Within r2SCAN, AgPd2O4 [C2/m] is found to have an Ag-site V_zz of -12.6 ×10²¹ V/m² and a (V_xx − V_yy)/V_zz at the Ag site of 0.41.

Within r2SCAN, Mg2 N3 Tc1 [No. 2] is found to have a Tc-site V_zz of -7.59 ×10²¹ V/m², a (V_xx − V_yy)/V_zz at the Tc site of 0.28, a magnitude of the Tc quadrupole coupling constant of 23.7 MHz and a max. NQR freq. (Tc) of 3.92 MHz.

Within r2SCAN+rVV10, As1 Ba2 Rh1 [No. 38] is found to have a Rh-site V_zz of -17.1 ×10²¹ V/m², a (V_xx − V_yy)/V_zz at the Rh site of 0.05, an As-site V_zz of -4.87 ×10²¹ V/m², a (V_xx − V_yy)/V_zz at the As site of 0.61, a magnitude of the As quadrupole coupling constant of 36.6 MHz and a max. NQR freq. (As) of 19.4 MHz.

Nb1 Pd14 Sc1 [No. 123] was studied in r2SCAN, where its Sc-site V_zz equals -0.41 ×10²¹ V/m², its (V_xx − V_yy)/V_zz at the Sc site equals 0.00, its magnitude of the Sc quadrupole coupling constant equals 2.17 MHz, its max. NQR freq. (Sc) equals 0.465 MHz, its Nb-site V_zz equals -2.46 ×10²¹ V/m² and its (V_xx − V_yy)/V_zz at the Nb site equals 0.00.

Within r2SCAN, KTiIO6 [P312] is found to have a K-site V_zz of -1.92 ×10²¹ V/m², a (V_xx − V_yy)/V_zz at the K site of 0.00, a magnitude of the K quadrupole coupling constant of 2.80 MHz, a max. NQR freq. (K) of 1.40 MHz, a Ti-site V_zz of 2.13 ×10²¹ V/m² and a (V_xx − V_yy)/V_zz at the Ti site of 0.00.

Ba2 N1 Sn1 Zn1 [No. 11] was studied in r2SCAN+rVV10, where its N-site V_zz equals 1.74 ×10²¹ V/m², its (V_xx − V_yy)/V_zz at the N site equals 0.27, its magnitude of the N quadrupole coupling constant equals 0.859 MHz and its max. NQR freq. (N) equals 0.702 MHz.

HoNiAl4 [Cmcm] was studied in r2SCAN, where its Ni-site V_zz equals -1.95 ×10²¹ V/m², its (V_xx − V_yy)/V_zz at the Ni site equals 0.94, its magnitude of the Ni quadrupole coupling constant equals 7.62 MHz and its max. NQR freq. (Ni) equals 4.33 MHz.

Zr4CS [C2/m] was studied in r2SCAN, where its C-site V_zz equals 0.27 ×10²¹ V/m², its (V_xx − V_yy)/V_zz at the C site equals 0.11, its S-site V_zz equals -0.91 ×10²¹ V/m², its (V_xx − V_yy)/V_zz at the S site equals 0.65, its magnitude of the S quadrupole coupling constant equals 1.52 MHz and its max. NQR freq. (S) equals 0.813 MHz.